compound; symmetry; method; line resistivity at 8 nm linewidth and 300 K (square cross-section, r2SCAN) [μΩ-cm]
CaCo2Si2; I4/mmm; r²SCAN; 21.3
YbCu2Si2; I4/mmm; r²SCAN; 18.0
TiWTc2; Fm-3m; r²SCAN; 31.1
Sc5S6; C2/m; r²SCAN; 42.8
Th2CH3; P-3m1; r²SCAN; 62.1
FeB-type YCu; -; r²SCAN; 58.2
ZrTi3As2; I4/mmm; r²SCAN; 36.7
ThCo2B2; I4/mmm; r²SCAN; 14.1
TiTc2Si6; I4/mmm; r²SCAN; 61.5
NaNbMoB6; R3m; r²SCAN; 51.3
Th2InH4; I4/mcm; r²SCAN; 34.0
Nb2Zn5Ga; I4/mmm; r²SCAN; 25.4
NaCl-type ThC; -; r²SCAN; 76.7
LiPdPtZn; F-43m; r²SCAN; 23.7
LaPtSi; P-6m2; r²SCAN; 46.5
ZrSiTe; P4/nmm; r²SCAN; 34.9